F6NaRb2V [Fm-3m], neutral Rb vacancy, vs. pure elements, 30 atoms/cell by DFT-PBEsol => defect formation energy 2.4 eV
C6Nb4TaTi [P1], neutral Nb vacancy (site 4 of 4), vs. pure elements, 36 atoms/cell by DFT-PBEsol (remark: doubtful: it relaxed to a cell whose proportions differ from the given one's by over 8%) => defect formation energy 5.4 eV